Computed values

PBEsol gives GaInNb4C2 [No. 187] (biaxial ε∥ = -1.6%, (0001) plane) a volume of 14.5 Å³/atom.